First-principles data

ThPaAl4 [F-43m] by GGA-PBEsol → line resistivity at 8 nm linewidth and 300 K (square cross-section) 58.3 micro-ohm cm
KRh2B2 [I4/mmm, no. 139] by GGA-PBEsol → line resistivity at 8 nm linewidth and 300 K (square cross-section) 22.5 micro-ohm cm
KRu2As2 [I4/mmm, no. 139] by GGA-PBEsol → line resistivity at 8 nm linewidth and 300 K (square cross-section) 26.9 micro-ohm cm
L12 TiIr3 by GGA-PBEsol → line resistivity at 8 nm linewidth and 300 K (square cross-section) 22.7 micro-ohm cm
CaRu2As2 [I4/mmm, no. 139] by GGA-PBEsol → line resistivity at 8 nm linewidth and 300 K (square cross-section) 29.2 micro-ohm cm
Cu3In2Ga [P6/mmm, no. 191] by GGA-PBEsol → line resistivity at 8 nm linewidth and 300 K (square cross-section) 17.5 micro-ohm cm
HfTiNi [Ima2, no. 46] by GGA-PBEsol → line resistivity at 8 nm linewidth and 300 K (square cross-section) 92.5 micro-ohm cm
Ca2MgCd [P4/mmm] by GGA-PBEsol → line resistivity at 8 nm linewidth and 300 K (square cross-section) 22.0 micro-ohm cm, phonon-limited mass resistivity at 300 K 38.7 μΩ cm g/cm³